Within DFT-HSE06, the (110) facet of stannite-type Cu2FeSnSe4 (terminated by FeSnSe2 over Se, from the bulk band edges) is found to have a VBM depth below vacuum of 5.77 eV. Within DFT-r2SCAN, Ti5MnRu6 in #71 is found to have a log-log slope of magnetic moment versus volume of 0.54 and an inverse volume compressibility of 222 GPa. Within HSE06 with spin–orbit coupling, Cu2CdGeTe3S in #8 is found to have a S (undoped, highest-σ direction, 600 K) of 0 uV/K, a S (undoped, highest-σ direction, 900 K) of -55 uV/K, a S (undoped, second-best conducting axis, 600 K) of -309 uV/K, a S (undoped, second-best conducting axis, 900 K) of -176 uV/K, a 600 K undoped thermopower along the axis of third-highest σ of -335 uV/K and a 900 K undoped thermopower along the axis of third-highest σ of -229 uV/K. KTlF4 in P31 was studied in DFT-r2SCAN, where its calculated direct band gap with SOC equals 3.19 eV. Within DFT-HSE06, CsTi5Se8 in #12 is found to have a highest Ti on-site moment magnitude within atom-centered spheres of 0.82 Bohr magnetons. Within DFT-PBEsol, Cd4MgS4Se in R3m is found to have a frequency of the lowest Γ-point optical mode (negative values denote imaginary frequencies) of 28.23 1/cm. Within DFT-PBEsol, RhSn4 in #152 ((11-20) in-plane biaxial strain of +1%) is found to have a volume of 23.0 Å³ per atom. K2AgAuTe2 in C2/m was studied in DFT-HSE06, where its CBM effective mass equals 0.41 mₑ. Within DFT-r2SCAN, the (101) facet of HfCoAs in #62 (nonmagnetic calculation) is found to have a surface energy of 1.83 J m-2. Within DFT-r2SCAN, Li5AlS4 in #11 is found to have an Al 3p electron count per atom (filled states) of 1.7, a S 3p electron count per atom (filled states) of 5.2 and a VBM-referenced center of mass of the occupied S 3p partial DOS of -1.57 eV. Al5P3Se3 in #25 (T = 600 K) was studied in DFT-r2SCAN, where its median group speed of heat-carrying modes in the direction of best heat conduction equals 2.1 km s⁻¹ and its median lifetime of heat-carrying phonons along the direction of highest thermal conductivity equals 8.1 ps. Within DFT-r2SCAN, MgGeN2 in #122 is found to have a CBM effective mass of 0.25 mₑ. Within DFT-r2SCAN, K2Zr3OF12 in #166 is found to have a K/G of 1.67, a speed of sound (longitudinal) of 5.31 km s⁻¹, a transverse elastic wave velocity vt of 3.06 km s⁻¹, a vm of 3.40 km s⁻¹, a Debye temperature (ΘD) of 424 K and a minimum lattice thermal conductivity of 1.1 W/m·K. Ac2AlVO6 in Fm-3m was studied in DFT-HSE06, where its net magnetization equals 0.00 μB per atom. K3Ti2TaO8 in #164 was studied in DFT-r2SCAN, where its K 3p electron count per atom (filled states) equals 6.0, its VBM-referenced center of mass of the occupied K 3p partial DOS equals -11.59 eV, its Ti 3d electron count per atom (filled states) equals 2.1, its VBM-referenced center of mass of the occupied Ti 3d partial DOS equals -2.28 eV, its Ta 5d electron count per atom (filled states) equals 2.3 and its VBM-referenced center of mass of the occupied Ta 5d partial DOS equals -3.76 eV. Within r2SCAN+rVV10, a neutral O interstitial in IrCoPbO6 in P312 (27-atom cell) is found to have a density of states within about 0.4 eV of the Fermi energy of 0.406 states/eV per atom, a spin polarization P close to the Fermi level of -0.82 % and a largest local spin magnetic moment μ_spin of 0.896 Bohr magnetons. Within DFT-HSE06, CaMg2MnH8 in P-3m1 is found to have a calculated minimum direct band gap of 2.79 eV. Within DFT-r2SCAN, Mg2CdZn2S5 in I-4m2 (+3% biaxial strain in the (001) plane) is found to have a frequency of the lowest Γ-point optical mode (negative values denote imaginary frequencies) of 52.30 1/cm, a mean electronic dielectric constant ε∞ of 4.721, a polarization-averaged long-wavelength refractive index of 2.173 and a linear birefringence (e-ray index minus o-ray index) of -0.054. Mg2RhZn in #63 was studied in DFT-r2SCAN (remark: metallic, and in good metals electrons carry most of the heat), where its K/G equals 2.10, its speed of sound (longitudinal) equals 5.01 km s⁻¹, its transverse elastic wave velocity vt equals 2.70 km s⁻¹, its vm equals 3.02 km s⁻¹, its Debye temperature (ΘD) equals 352 K and its minimum lattice thermal conductivity equals 0.89 W/m·K. LaTi2Ir3 in #123 was studied in DFT-HSE06, where its volume equals 17.0 Å³ per atom. Within DFT-r2SCAN, PdNb2O6 in #15 is found to have an electric field gradient Vzz at Nb of 4.74 ×10²¹ V/m², an asymmetry parameter η of the Nb EFG tensor of 0.63, a magnitude of the Nb quadrupole coupling constant of 36.7 MHz and a Nb NQR frequency ν_NQR (highest line) of 5.91 MHz. A Pt substitutional on Fe in Be12Fe in #139 (substitution level 1/4) was studied in DFT (LDA) (remark: doubtful: it includes the strain energy of another functional's geometry), where its energy of substitution equals -0.74 eV. Within DFT-r2SCAN, RbBi(SeO4)2 in #148 is found to have an electric field gradient Vzz at Rb of 3.15 ×10²¹ V/m², an asymmetry parameter η of the Rb EFG tensor of 0.00, a magnitude of the Rb quadrupole coupling constant of 10.2 MHz, a Rb NQR frequency ν_NQR (highest line) of 5.08 MHz, an electric field gradient Vzz at Bi of -3.30 ×10²¹ V/m² and an asymmetry parameter η of the Bi EFG tensor of 0.00. HfW2O8 in #12 (wavelength: 193, thickness: 1200, diameter: 40, bias: 3, gap: HSE06, bands: semilocal) was studied in HSE06, with r2SCAN's spin-orbit correction (remark: relaxed again to a c axis 8% shorter than its try's), where its calculated photodiode band gap equals 4.68 eV. Within r2SCAN+rVV10, C25H31O2Rh in P1 is found to have a bulk modulus B0 of 12 GPa. TaN in #189 ((0001)-plane biaxial strain: +1.6%, cell clamped out of plane) was studied in DFT-PBEsol, where its frequency of the lowest Γ-point optical mode (negative values denote imaginary frequencies) equals 144.1 1/cm. Within r2SCAN+rVV10, K2CaThTe4 in #10 is found to have an energy separation between the two highest valence bands of 0.01 eV. Within r2SCAN+rVV10, ScTe4 in #124 is found to have a D_calc of 5.91 g cm⁻³, a decomposition energy ΔEd (compound minus competing phases) of 67 meV/atom, a cohesion energy of 3.50 eV per atom and a total DOS at the Fermi energy of 0.36 per eV per atom. Within DFT-r2SCAN, BaMg2Pd2Ga2 in #166 is found to have a spin polarization ratio at the Fermi level of 10 %. SmCoGa5 in #123 was studied in DFT-r2SCAN, where its volume equals 17.4 Å³ per atom. Within r2SCAN+U shifted to the HSE06 gap, MnNbO4 in #13 is found to have a calculated blueshift of the absorption onset from the bandgap of 0.02 eV, a direct absorption onset at α = 10 μm⁻¹ of 2.47 eV, an α at 589 nm (direct transitions only) of 1.6 per μm and an ideal solar cell efficiency η (thickness L = 0.5 μm, direct absorption) of 20.5 %. Within DFT-r2SCAN, Ti4In2C in #141 is found to have an average volume of titanium atoms by Bader partitioning of 11.9 Å^3, an average volume of indium atoms by Bader partitioning of 26.4 Å^3 and an average volume of carbon atoms by Bader partitioning of 14.0 Å^3.